Computed values

According to r2SCAN with spin-orbit coupling, LiMgSb in No. 186 has a r2SCAN spin splitting at the conduction band minimum of 1 meV, a fraction of the valence-band-edge spin texture along a single axis (r2SCAN) of 50 %, a r2SCAN spin splitting at the valence band maximum of 44 meV and a r²SCAN linear spin-splitting constant α_VBM of 0.54 eV Å.

According to r2SCAN with spin-orbit coupling, ordered KNa1.5Li0.5Sb in No. 115 has a r2SCAN spin splitting at the conduction band minimum of 0.000 meV, a r2SCAN spin splitting at the valence band maximum of 0.000 meV, a spin-orbit split-off energy Δ_SO (r2SCAN) of 0.547 eV, a coefficient of the k-linear term in the conduction-band-edge spin splitting calculated with r2SCAN of 0.00 eV Å and a r²SCAN linear spin-splitting constant α_VBM of 0.00 eV Å.

At the r2SCAN with spin-orbit coupling level, CaGaSnH in No. 156 shows a r2SCAN spin splitting at the conduction band minimum of 15 meV, a r2SCAN spin splitting at the valence band maximum of 0.000 meV, a Rashba parameter at the VBM (r2SCAN) of 0.01 eV Å and a valley splitting at the valence band maximum (r2SCAN) of 0.000 meV.

According to r2SCAN with spin-orbit coupling, Li2Zn2GeTe5 in No. 5 has a r2SCAN spin splitting at the conduction band minimum of 22 meV, an α_R (CBM, r2SCAN) of 0.24 eV Å, a fraction of the CBM spin texture along a single axis (r2SCAN) of 73 %, an overall single-axis fraction of the CBM spin texture (r2SCAN) of 73 % and a valley splitting at the valence band maximum (r2SCAN) of 0.000 meV.

At the r2SCAN with spin-orbit coupling level, LiAgIn2Te4 in No. 82 shows a r2SCAN spin splitting at the conduction band minimum of 0.000 meV, an α_R (CBM, r2SCAN) of 0.05 eV Å and a valley splitting at the valence band maximum (r2SCAN) of 0.000 meV.